According to r²SCAN, cubic PuOs2 [#227] has a magnetisation of 0.87 T and a spin polarisation at Fermi level of 53 %. At the r²SCAN level, monoclinic Rb2KCdF6 [#14] shows a mean Bader charge (Rb) of 0.91 e, a mean Bader charge (K) of 0.89 e, a mean Bader charge (Cd) of 1.63 e and a mean Bader charge (F) of -0.72 e. At the r2SCAN+rVV10 level, triclinic GaPTeSe3 [#1] shows a field gradient Vzz (Te) of 69.7 ×10²¹ V/m² and a field gradient's asymmetry (Te) of 0.92. According to HSE06, orthorhombic ordered Cs0.6Na0.4I [#71] has a theoretical band gap of 4.74 eV. At the r2SCAN+rVV10 level, monoclinic Rb3UPu2Te6 [#12] shows an electron mass (along b) of 6.3 m_e and an electron mass (along a) of 7.8 m_e. At the r²SCAN level, ZnBeS2 [Pmn21] (at 600 K) shows a lattice thermal conductivity within one 100 nm grain (a) of 6.2 W/(m K), a lattice thermal conductivity within one 100 nm grain (b) of 3.6 W/(m K) and a lattice thermal conductivity within one 100 nm grain (c) of 4.0 W/(m K). At the r2SCAN+rVV10 level, amorphous Ge18Se70Te12 (remark: a learned potential made the glass; its conductivities tend to be high) shows a Cahill-Pohl minimum thermal conductivity at 300 K of 0.24 W/(m K), a Cahill-Pohl minimum thermal conductivity at high temperature of 0.25 W/(m K), a longitudinal speed of sound of 2.10 km/s and a transverse speed of sound of 1.15 km/s. At the r2SCAN with HSE06 band edges level, Na on C's site in C [Fd-3m] shows an emission width at 300 K (hole capture at charge -1) of 0.29 eV. At the r2SCAN+SOC level, monoclinic LaAlTe2 [#6] shows a mean electron mass of 0.43 electron masses. At the r2SCAN+rVV10 level, Ibam SiS2(100) on P63/mmc MoSe2(0001), fit 2 shows a work of separation of 0.149 J/m², a shortest distance across of 3.61 Å and an interface dipole of -0.0835 eV. According to PBEsol, neutral antisite tin on the magnesium sublattice (Sn_{Mg}) (13-fold site) in hexagonal Mg6CoSn2 [#189] (27-atom supercell) has a mean outward shift of the defect site's first shell of neighbours of 0.052 Å and a largest shift of a host atom of 0.473 Å. According to r2SCAN+rVV10, FePo2 [P-3m1] has a largest atomic moment of 2.85 μB, a magnetisation of 0.00 T, a size of the spin polarisation at Fermi level of 0.00 % and a lead of parallel spins over the best other order of -55 meV per magnetic atom. According to r2SCAN+rVV10, cubic TiN(100) grown on hexagonal InN(11-20) has a shortest distance across of 1.87 Å and an interface dipole of -1.61 eV. According to r²SCAN, LaScNi2Si2 [P-3m1] has a quadrupole coupling size (Sc) of 9.12 MHz, a highest NQR line (Sc) of 1.95 MHz, a field gradient Vzz (Ni) of 4.17 ×10²¹ V/m², a field gradient's asymmetry (Ni) of 0.00, a quadrupole coupling size (Ni) of 16.3 MHz and a highest NQR line (Ni) of 8.17 MHz. At the r2SCAN+rVV10 level, trigonal Nb3SeI3Br4 [#156] (temperature: 600 K) shows a frequency below which heat is carried (50%) of 30 cm-1 and a frequency below which heat is carried (90%) of 71 cm-1. According to AM05, NaLi5Br2I4 [Cmmm] has a hole mass (harmonic mean over directions) of 0.944 m_e. At the r²SCAN level, Cu8Ga [I4/mmm] shows a mean Bader charge (Cu) of -0.03 e and a mean Bader charge (Ga) of 0.26 e. At the r²SCAN level, hexagonal Ba7Sc6Al2O19 [#194] shows an electrons per atom (filled shells, O 2p) of 5.2 and a band centre from the valence band top (filled shells, O 2p) of -1.71 eV. At the r2SCAN with HSE06 band edges level, sulfur substituting for fluorine (S_{F}) in rhombohedral rhodium(III) fluoride (RhF3) [#167] shows a zero phonon line (hole capture at charge -1) of 2.85 eV, a relaxation energy (hole capture at charge -1) of 0.13 eV, an emission peak if radiative (hole capture at charge -1) of 2.72 eV and an emission width at 300 K (hole capture at charge -1) of 0.19 eV. According to r²SCAN, PtGaAl [F-43m] has a density of 9.38 g/cm³, an energy above competing phases of 8 meV/atom, a cohesive energy of 4.84 eV/atom and a states at Fermi level of 0.36 per eV per atom. At the r²SCAN level, cubic TaCr2 [#227] shows a superconducting temperature at other mu star (0.10) of 10 K and a superconducting temperature at other mu star (0.16) of 5.8 K. According to r²SCAN, tetragonal HfTiCu3 [#129] has a theoretical band gap of 0.00 eV. At the PBEsol level, Ba3CaSi8 [R32] shows a shear modulus (Hill average) of 33.46 GPa, a Young's modulus (Hill average) of 84.55 GPa, a highest zone-centre vibration of the computed cell of 411.0 cm⁻¹, an energy of mixing from BaSi2 and CaSi2 in the P4332 structure of 2.335 meV/atom, a Poisson's ratio (Hill average) of 0.263 and a longitudinal speed of sound in a polycrystal of 5.134 km/s. According to HSE06, double perovskite Ba2CdWO6 [Fm-3m] has a theoretical band gap of 4.63 eV.